Calculated properties

ScGaO₃ [Pna2₁] by PBEsol -> net moment 0.00 μB per atom
MgNiO₂ [I4₁/amd] by r2SCAN+U -> net moment 0.00 μB per atom
Sr₂(VO)₃(SeO₃)₅ [Pnma] by SCAN (remark: in its own antiferromagnetic order) -> net moment 0.00 μB per atom
Fe₅CoGe₆ [P2/m] by r²SCAN -> net moment 0.00 μB per atom
La₃MnGaSe₇ [P6₃] by r2SCAN+rVV10 -> net moment 0.00 μB per atom
NiSnSb₂ [P-1] by r²SCAN -> net moment 0.00 μB per atom
Rb₃Li₂AuF₉ [P-3m1] by r²SCAN -> net moment 0.00 μB per atom
InVO₄ (indium orthovanadate) [I4₁/a] by r²SCAN -> net moment 0.00 μB per atom